DFT results

When rhombohedral cadmium manganese oxide Cd2Mn3O8 [R-3m, No. 166] is calculated with PBEsol, the total spin moment is 0.00 μB/formula unit. When tetragonal vanadium niobium oxide VNbO4 [P-4m2, No. 115] is calculated with PBEsol (remark: another spin order may be lower), the total magnetic moment per formula unit is 1.97 μB. We ran PBEsol on orthorhombic Ba3LaRuZnO8 [Amm2, No. 38] (remark: another spin order may be lower) and found that its total spin moment is 3.00 μB/formula unit. When Cs5Ta2Nb3O10F10 [Pc] is calculated with r2SCAN, the total magnetic moment is 0.00 μB per formula unit. We ran r2SCAN on orthorhombic Er-Cd-Ga compound ErCd2Ga [Cmcm, No. 63] (remark: 4f moments left out) and found that its net moment per formula unit is 0.00 μB. When Y3NiRh2 [P-3m1] is calculated with r2SCAN, the magnetic moment is 0.00 μB per formula unit. We ran r2SCAN on Ca4OCl6 [P63mc] and found that its magnetic moment is 0.00 μB/formula unit. When tetragonal Ta-Mn-Al compound Ta2Mn3Al [P4/mmm, No. 123] is calculated with LAK (remark: another spin order may be lower), the total spin moment is 5.62 μB per formula unit.